DFT results

Calculations on Gd-155 Mossbauer data on GdCu2Zn3 in P6/mmm with DFT-r2SCAN yield a Gd isomer shift relative to the SmPd3 source of 0.43 mm/s, a Gd quadrupole interaction eQV_zz of 2.68 mm/s, an electric field gradient V_zz at Gd of 6.10 ×10²¹ V/m² and an electric field gradient asymmetry η at the gadolinium nucleus of 0.01.
Calculations on La3Ru2Ga4 in C2/m with DFT-r2SCAN yield an electronic DOS at the Fermi energy of 0.44 per eV per atom.
With DFT-r2SCAN, we obtain for LaMg2InSn in I4mm an interband contribution to ε_2 at 0.5 eV of 71, an interband contribution to ε_2 at 0.75 eV of 29, an interband contribution to ε_2 at 1 eV of 19, an interband contribution to ε_2 at 1.25 eV of 23, an interband contribution to ε_2 at 1.5 eV of 23 and an interband contribution to ε_2 at 2 eV of 19.
Calculations on a vacancy on the O sublattice in lutetium sesquioxide in Ia-3 with r²SCAN with HSE06 band edges yield a zero-phonon line (ZPL) for hole capture at q = +1 of 2.79 eV and a mean phonon energy of the q → q + 1 hole-capture transition with q = +1 of 43 meV.
With DFT-r2SCAN, we obtain for beta-gallium oxide hydroxide in Pmn2_1 a total (electronic + ionic) dielectric constant of 11.9.
With r²SCAN+rVV10 shifted to the HSE06 gap, we obtain for RbBaNbS4 in P2_1/m a n (λ = 589 nm, E nearly ⊥ ab) of 2.26, an index of refraction for b-polarized light (589 nm) of 2.33 and a n(589 nm) at 3° from the a axis of 2.36.
With DFT-r2SCAN, we obtain for SrEuCdO2Cl2 in Cm a μ_0M_s of 0.54 T and a spin polarisation at the Fermi level of 84 %.
With r²SCAN+rVV10, we obtain for a PdBi2 contact to monolayer WSi2N4 an unrelaxed work of adhesion of 0.306 J/m2, an interlayer distance of 3.623 Å, a WF of the contact of 3.849 eV and a change in E_vac after adding the 2D layer of -0.268 eV.
Calculations on Zr2Ru5InSi2 in P4/mbm with DFT-r2SCAN yield an electric field gradient V_zz at Zr of -4.47 ×10²¹ V/m², an electric field gradient asymmetry η at the zirconium nucleus of 0.22, an abs(C_Q) for Zr of 19.0 MHz, a maximum zirconium nuclear quadrupole resonance (NQR) frequency of 5.65 MHz, an electric field gradient V_zz at In of 5.43 ×10²¹ V/m² and an electric field gradient asymmetry η at the indium nucleus of 0.00.
With DFT-r2SCAN, we obtain for a neutral vacancy on the Te sublattice in CuGeAsTe in R3m a M_tot(with vacancy) − M_tot(pristine) of 0.00 μB.
Calculations on LuInAl2O6 in P4/mmm with HISS yield a computed minimum direct energy gap of 1.853 eV.
With DFT-r2SCAN, we obtain for the (10-13) surface of HfTiCu in P63/mmc a surface energy per unit area of 1.89 J/m2.